{"formula": "K2Cu2TeO6", "sg": "#12", "xc": "r2SCAN+U", "energy above hull [meV/atom]": 0.0, "density [g/cm³]": 4.55, "formation energy with spin-orbit coupling [eV/atom]": -1.337}